La2NTeF in I-4m2 / DFT-r2SCAN / isochoric heat capacity (50 K) 40.5 J/(mol K) / isochoric heat capacity (100 K) 71.0 J/(mol K) / isochoric heat capacity (200 K) 100.5 J/(mol K) / isochoric heat capacity (298 K) 112.0 J/(mol K) / isochoric heat capacity (600 K) 121.0 J/(mol K) / isochoric heat capacity (1000 K) 123.5 J/(mol K)
MoRh in P$\bar{6}$m2, hexagonal / PET-OMAD-S (machine-learned potential) / lowest optical phonon at the zone centre (negative if imaginary) 139.4 cm⁻¹ / mean linear thermal expansion coefficient at 300 K 12.49 10⁻⁶/K / thermal expansion coefficient across the c axis at 300 K 19.15 10⁻⁶/K / thermal expansion coefficient along the c axis at 300 K -0.821 10⁻⁶/K / mean Grüneisen parameter at 300 K 3.056 / heat capacity at constant pressure at 300 K 49.00 J/(mol K)
Am$_{3}$CeCr$_{4}$O$_{12}$ in Pm, monoclinic / r2SCAN+U / states at Fermi level 0.21 per eV per atom / unenhanced Sommerfeld coefficient 10.0 mJ/(mol K²) / density 9.17 g/cm³
PtSc$_{5}$ in C2/m, monoclinic / DFT-r2SCAN / energy above hull 85 meV/atom / cohesive energy 4.74 eV/atom / states at Fermi level 0.80 per eV per atom / unenhanced Sommerfeld coefficient 11.34 mJ/(mol K²) / density 5.17 g/cm³ / formation energy with spin-orbit coupling -0.434 eV/atom